compound & space group & method & result \\
\hline
WGeSi & F222 & TM & unit-cell volume (24 atoms) 338.3 Å³; volume per atom 14.09 Å³ \\
LuSi2TaO8 & I-4m2 & MACE-MPA-0 (machine-learned potential) & cell volume V (Z = 2) 265.8 Å³ \\
tetragonal Mg₄SnSb & P4/mmm, tetragonal & DFT (PBEsol) & unit cell volume (6 atoms) 156.2 Å³; volume per atom 26.04 Å³ \\
trigonal BaMgO₂ & P3₁21, trigonal & BEEF-vdW & cell volume V (12 atoms) 210.7 Å³ \\
InGa2Al2As5 & R3m & DFT (PBEsol) & unit cell volume (hexagonal axes) 715.8 Å³; number of formula units Z 3; volume per atom 23.86 Å³ \\
TaZnAl2 & I-4m2 & HISS & unit cell volume (8 atoms) 123.9 Å³ \\
orthorhombic Ru₃CoNi₈ & Pmmm, orthorhombic & PET-OMat-S (machine-learned potential) & cell volume V 140.0 Å³; number of formula units Z 1 \\
rhombohedral Ge₄MgSSe₄ & R3m, rhombohedral & SOGGA11 & cell volume (hexagonal axes, Z = 3) 610.3 Å³ \\
monoclinic CsMgScSe₂S & P2₁/m, monoclinic & r2SCAN+rVV10 & unit cell volume (Z = 2) 345.5 Å³ \\
trigonal Ga₅In₃Sb₈ & P3m1, trigonal & MACE-MPA-0 (machine-learned potential) & unit cell volume (16 atoms) 513.3 Å³; volume per atom 32.08 Å³ \\
triclinic W₅Sb₂S₁₁Br₂ & P1, triclinic & DFT (PBE) & cell volume V (20 atoms) 618.4 Å³ \\
orthorhombic MgLa₂O₄ & Cmce, orthorhombic & DFT (PBEsol) & volume of the conventional unit cell (28 atoms) 378.8 Å³ \\
LaNiSi & I41md & PET-OMat-S (machine-learned potential) & unit-cell volume 244.5 Å³; number of formula units Z 4 \\
tetragonal Ta₂W₂TiC₅ & I4/mmm, tetragonal & DFT (r2SCAN) & volume of the conventional unit cell (20 atoms) 213.0 Å³; volume per atom 10.65 Å³ \\
LiLa4MoRe2O12 & P-1 & hybrid DFT (HSE06) & volume of the conventional unit cell 255.0 Å³; number of atoms in the cell 20 \\
monoclinic ZnSnO₂ & Cm, monoclinic & DFT (PBE) & unit cell volume (24 atoms) 408.3 Å³ \\
AgCu2AlO4 & I-42m & hybrid DFT (HSE06) & unit cell volume 182.0 Å³; number of formula units Z 2; volume per atom 11.38 Å³ \\
tetragonal LaGeBi₂ & P4/mmm, tetragonal & PET-OMat-S (machine-learned potential) & volume of the unit cell 114.6 Å³; number of atoms in the cell 4 \\
orthorhombic CoIrSi & Pnma, orthorhombic & DFT (r2SCAN) & unit-cell volume 144.4 Å³; number of formula units Z 4 \\
NbRuAl2 & I-4m2 & r2SCAN+SOC & unit cell volume 121.2 Å³; number of formula units Z 2 \\
triclinic Pb₃AsO₄F₃ & P1, triclinic & SevenNet-0 (machine-learned potential) & volume of the conventional unit cell 224.7 Å³; number of atoms in the cell 11 \\
NiPd7B4 & Cm & DFT (r2SCAN) & conventional cell volume (24 atoms) 296.9 Å³; volume per atom 12.37 Å³ \\
rhombohedral InAl₄NAs₄ & R3m, rhombohedral & MS2 & unit-cell volume (hexagonal axes, Z = 3) 635.9 Å³; volume per atom 21.20 Å³ \\
BeCd3S2Te2 & Fmm2 & DFT (PBEsol) & cell volume (Z = 4) 825.6 Å³; volume per atom 25.80 Å³ \\